## C8H8BrNO2 (P21)
r²SCAN+rVV10 results
principal EFG component Vzz at the N site: -7.65 ×10²¹ V/m²
EFG asymmetry parameter η at the N site: 0.36
N quadrupolar coupling constant CQ (absolute value): 3.78 MHz
N NQR frequency ν_NQR (highest line): 3.18 MHz
principal EFG component Vzz at the Br site: 74.2 ×10²¹ V/m²
EFG asymmetry parameter η at the Br site: 0.03

## Ca3SbP (Pmmn)
r²SCAN+rVV10 results
bulk modulus K: 46 GPa

## monoclinic Ba₆Ca₂RuIr₃O₁₈ (Cm)
r2SCAN results
remark: without LO-TO splitting
highest Γ-point phonon frequency: 786 cm⁻¹

## monoclinic CdHg₅Se₂Te₄ (Cm), 3 GPa
MACE-MPA-0 (machine-learned potential) results
lowest optical-branch frequency at the BZ center (negative for an imaginary mode): 18.37 cm⁻¹

## MoSiO4 (Cc)
r²SCAN+U results
average volume per atom: 10.5 Å³ per atom

## tetragonal CrTiTaO₆ (P4₂nm)
r²SCAN+U results
Curie-Weiss temperature θCW: -16 K

## hexagonal ordered La₃In₀.₅Ga₀.₅ (P6̄m2), 3 GPa
MS2 results
average DOS within approximately ±0.2 eV of the Fermi level: 1.147 states/eV per atom

## triclinic C₁₀H₁₂CdN₄O₄ (P1̄)
r²SCAN+rVV10 results
maximum phonon wavenumber: 3245 cm⁻¹
phonon band center: 1076 cm⁻¹
Debye temperature θD from the average phonon frequency: 2064 K
largest frequency gap in the phonon band structure: 1282 cm⁻¹
phonon zero-point energy EZP: 200.1 meV per atom
constant-volume specific heat (Cv, 298 K): 0.845 J/(g K)

## amorphous germanium-arsenic-selenium (20 at.% Ge, 45 at.% As and 35 at.% Se)
r²SCAN+rVV10 results
remark: a learned potential made the glass
phonon heat capacity Cv(500 K) in the harmonic approximation: 0.322 J/(g K)
phonon heat capacity Cv(600 K) in the harmonic approximation: 0.324 J/(g K)

## monoclinic ZnCd₄Se₂Te₃ (Cm), keeping the ZnHg₄Se₂Te₃ lattice
HSE06 results
theoretical VBM–CBM gap: 1.20 eV

## Nb2WReS8 (Pmm2), Pmm2 order with 0% unlike pairs
rVV10 results
average volume per atom: 19.1 Å³ per atom

## rhombohedral LiRuF₆ (R3̄)
LDA results
remark: doubtful: it relaxed to a cell whose proportions differ from the given one's by over 8%
maximum site-projected spin moment: 1.934 μ_B